r2SCAN+rVV10 gives AlInN2(100) [Pmc21] [wurtzite (11-20)] deposited on CsAu(110) [Pm-3m] a work per unit area to separate the interface into two free surfaces of 0.740 J m-2, a minimum interfacial distance of 2.80 Å and an interface dipole potential step ΔV of 1.36 eV. r2SCAN+rVV10 gives P-3c1 Mg4Ta2O9(0001) on P63mc AlN(10-10) a work per unit area to separate the interface into two free surfaces of 1.94 J m-2, a minimum interfacial distance of 1.87 Å and an interface dipole potential step ΔV of -2.25 eV. r2SCAN+rVV10 gives KrF2(101) [I4/mmm] deposited on BaSiO3(001) [P212121] a work per unit area to separate the interface into two free surfaces of 0.306 J m-2, a minimum interfacial distance of 2.40 Å and an interface dipole potential step ΔV of 1.91 eV. r2SCAN+rVV10 gives Ge4As2Te7(0001) [R-3m] deposited on LaAlO3(0001) [R-3c] a work per unit area to separate the interface into two free surfaces of 0.32 J m-2, a minimum interfacial distance of 3.09 Å and an interface dipole potential step ΔV of 0.19 eV.